Computed values

At the phonons at Γ and the response to a field (r2SCAN) level, kesterite Cu2ZnGeS4 (space group I-4) (temperature: 300, bands: hse06, carriers: electrons, doping: 19) shows a static dielectric constant ε_s (AMSET input) of 10.4 and an effective PO phonon energy ħω_PO of 38 meV.

According to r2SCAN+rVV10, C15H18N2O2 (space group P-1) has a 2p orbital population per C atom (occupied states) of 2.8, a DOS-weighted average of E − E_VBM over occupied C 2p states of -4.65 eV, a 1s orbital population per H atom (occupied states) of 0.6, a DOS-weighted average of E − E_VBM over occupied H 1s states of -5.53 eV, a 2p orbital population per O atom (occupied states) of 4.7 and a DOS-weighted average of E − E_VBM over occupied O 2p states of -2.84 eV.

According to PET-OMat-S (machine-learned potential), the In-Au-Bi compound InAu2Bi (space group No. 51) has a mean atomic volume of 25.1 A^3/atom.

According to r2SCAN+rVV10, Na3Ga3SiSe8 (space group No. 89) has a theoretical density of 4.23 g/cm3, an energy relative to competing phases of 4 meV per atom and a cohesion energy of 3.51 eV atom⁻¹.

At the r2SCAN meta-GGA level, the Ni-Cu-Ga compound NiCuGa6 (space group No. 65) shows a Ni 3d partial density of states at the Fermi level per eV per Ni atom of 0.29, a Cu 3d partial density of states at the Fermi level per eV per Cu atom of 0.090, a Ga 4s partial density of states at the Fermi level per eV per Ga atom of 0.051 and a Ga 4p partial density of states at the Fermi level per eV per Ga atom of 0.26.

According to HSE06 hybrid DFT, the sodium samarium terbium telluride Na3Sm2TbTe6 (space group No. 12) (remark: 4f levels left out) has a calculated E_g (direct) of 2.34 eV, a calculated E_g (with SOC) of 1.42 eV and a calculated smallest direct gap including spin–orbit coupling (SOC) of 2.21 eV.

At the r2SCAN meta-GGA level, the Sc-Ru-Pt compound Sc2RuPt (space group No. 225) shows a σ_abs/V for a small spherical nanoparticle in water at λ = 400–700 nm of 20 μm²/μm³ and a σ_abs/V for a small spherical nanoparticle in water at λ = 700–1350 nm of 4.7 μm²/μm³.

According to r2SCAN+D3(BJ), ordered Zr0.75Ti0.25Se0.5Te1.5 (space group No. 10) (-1% biaxial strain in the (001) plane) has a largest Se–ligand distance in the first coordination shell of 2.715 Å and a lattice strain perpendicular to the (001) planes of 0.608 %.

At the r2SCAN meta-GGA level, Bi4V2O11 (space group P1) shows a stiffness coefficient c24 of -1.3 GPa, a stiffness coefficient c25 of -7.8 GPa, a stiffness coefficient c26 of 0.0 GPa, a stiffness coefficient c34 of 6.9 GPa, a stiffness coefficient c35 of -2.4 GPa and a stiffness coefficient c36 of -7.8 GPa.

At the r2SCAN+U level, the bismuth copper oxide Bi3CuO6 (space group No. 4) shows a largest sphere-integrated spin magnetisation of 0.58 μ_B and an altermagnetic stabilisation energy, min E_other − min E_AM of -0.1 meV per magnetic atom.

According to r2SCAN+rVV10, Nb2NiS6 (space group C2/m) has a stiffness coefficient c11 of 40.4 GPa, a stiffness coefficient c12 of 13.7 GPa, a stiffness coefficient c13 of 20.0 GPa, a stiffness coefficient c22 of 192 GPa, a stiffness coefficient c23 of 30.5 GPa and a stiffness coefficient c33 of 177 GPa.

At the PET-MAD-S 1.6 (machine-learned potential) level, La2AgAu (space group R3m) shows a formation energy of -0.43 eV atom⁻¹.